Calculated properties

1. CdS (space group #186), temperature: 300, mass of: Cd, mass: 65.4: Boltzmann equation in the hybrid HSE06, with Cd's mass set to 65.4 mean lattice thermal conductivity at 300 K by the Boltzmann equation in HSE06, with one element's mass changed 14.30 W/(m K), lattice thermal conductivity in its best direction at 300 K by the Boltzmann equation in HSE06, with one element's mass changed 15.35 W/(m K), lattice thermal conductivity in its worst direction at 300 K by the Boltzmann equation in HSE06, with one element's mass changed 12.21 W/(m K), ratio of the best direction's lattice thermal conductivity to the worst's at 300 K by the Boltzmann equation in HSE06, with one element's mass changed 1.26, mean lattice thermal conductivity with one isotope of each element at 300 K by the Boltzmann equation in HSE06, with one element's mass changed 14.86 W/(m K), mean width of the phonons, as a share of their frequency, at 300 K by the Boltzmann equation in HSE06, with one element's mass changed 1.78 %